First-principles data

MnGa3 in Fmmm by HISS (remark: another spin order may be lower) → magnetic moment per formula unit 4.11 μB
CrIr3 in Pm-3m by r2SCAN+rVV10 → magnetic moment per formula unit 1.37 μB
CaMnP4O12 in C2/c by r2SCAN+U → magnetic moment per formula unit 0.00 μB
La8CoNiPt2 in P2/m by DFT-r2SCAN → magnetic moment per formula unit 0.79 μB
Fe5Ir4 in I4/mmm by DFT (LDA) (remark: not the ground state) → magnetic moment per formula unit 5.58 μB
alpha-NiMoO4 by r2SCAN+U → magnetic moment per formula unit 2.00 μB
C14 Laves phase NbFe2 in P63/mmc by DFT-PBE (remark: doubtful) → magnetic moment per formula unit 0.39 μB
ZnCrF5 in C2/c by r2SCAN+U (remark: the magnetic order is undecided) → magnetic moment per formula unit 3.00 μB